First-principles data

| Formula | Symmetry | Method | Result |
|---|---|---|---|
| Ca2VN3 | C2/c | r2SCAN | cell volume (48 atoms) 670.6 Å³ |
| trigonal SrGe2 | - | rev-vdW-DF2 | cell volume (3 atoms) 76.08 Å³ |